{"compound": "Ba₂SrSb₂", "space_group": "P3̄m1", "method": "r2SCAN+rVV10", "cell volume V [Å³]": 211.2, "number of formula units Z": 1}
{"compound": "Sc₂TiPt₃", "space_group": "Cmmm", "method": "r2SCAN meta-GGA", "cell volume V (Z = 2) [Å³]": 207.4}
{"compound": "LiNO₂", "space_group": "Amm2", "method": "HSEsol", "cell volume V (Z = 2) [Å³]": 97.36}
{"compound": "Ti4Co5Ni", "space_group": "P4/mmm", "method": "PET-OMat-S (machine-learned potential)", "cell volume V (10 atoms) [Å³]": 126.9}
{"compound": "SnZnO₂", "space_group": "Pm", "method": "DFT (PBE)", "cell volume V [Å³]": 193.4, "number of atoms in the cell": 12}
{"compound": "CdTe (cadmium(II) telluride)", "space_group": "P6₃/mmc", "method": "DFT (PBE)", "cell volume V (4 atoms) [Å³]": 116.6}
{"compound": "LiAgF4", "space_group": "I-4", "method": "r2SCAN meta-GGA", "cell volume V [Å³]": 169.3, "number of formula units Z": 2, "volume per atom [Å³]": 14.11}
{"compound": "1T-nickel ditelluride", "method": "vdW-DF-cx", "cell volume V (3 atoms) [Å³]": 66.27}